DFT results

TiAg3F7 [Cm, No. 8] by r²SCAN => minimum optical phonon frequency ω_min at the Γ point (imaginary modes negative) 33.85 cm^-1
CoDy6Te2 [P-62m, No. 189] by r2SCAN+rVV10 => Dy 5d PDOS at E_F (states/eV/Dy atom) 0.93, Co 3d PDOS at E_F (states/eV/Co atom) 0.74, Te 5s PDOS at E_F (states/eV/Te atom) 0.008, Te 5p PDOS at E_F (states/eV/Te atom) 0.060
ordered Cd0.25Hg0.5Zn0.25Te [P-4m2, No. 115], (110) in-plane biaxial strain of -1% by HSE => theoretical energy band gap 0.75 eV
FeTlP3O9 [P1, No. 1] by r2SCAN+U => phosphorus 3p occupation number per atom 1.0, centroid of the occupied P 3p PDOS (E_VBM = 0) -7.41 eV, oxygen 2p occupation number per atom 4.8, centroid of the occupied O 2p PDOS (E_VBM = 0) -5.20 eV
Sc12Ni6Cu [Im-3] by r²SCAN => mean Bader basin volume V_Bader of Sc 14.1 Å^3, mean Bader basin volume V_Bader of Ni 23.9 Å^3, mean Bader basin volume V_Bader of Cu 35.0 Å^3
WNi6Al [P4/mmm] by r²SCAN => mean Bader basin volume V_Bader of W 13.2 Å^3, mean Bader basin volume V_Bader of Ni 12.0 Å^3, mean Bader basin volume V_Bader of Al 5.5 Å^3
NbLa3O7 [Cmcm, No. 63] by r²SCAN => hole mass along the b-axis 1.1 mₑ, m_h* (∥ a) 3.7 mₑ, hole mass parallel to the c-axis 5.5 mₑ
Mn3(PO4)2 [P-1] by r2SCAN+U => largest local spin moment inside an integration sphere 4.21 μB
AlInZn3O6 [R3m, No. 160], hole carriers by HSE06 + SOC => (PF/τ)_max (300 K) 7.7 ×10¹⁰ W/(m K² s), (PF/τ)_max (600 K) 14 ×10¹⁰ W/(m K² s), (PF/τ)_max (900 K) 23 ×10¹⁰ W/(m K² s)
Zn8Ta7O24(NSO3) [Pm] by GGA-PBEsol => formation energy per atom -2.10 eV atom⁻¹
Sc4Ni4GaSi3 [P2/m] by HSE => theoretical energy band gap 0.00 eV
PtPdSrP [Imm2, No. 44] by r²SCAN => reflectance at 450 nm 46 %, reflectance at 550 nm 41 %, reflectance at 633 nm 41 %, reflectance at 650 nm 42 %